Simulation summary

## LaZnAl in C2/m
PBEsol results
volume of the conventional unit cell: 266.2 Å³
number of formula units Z: 4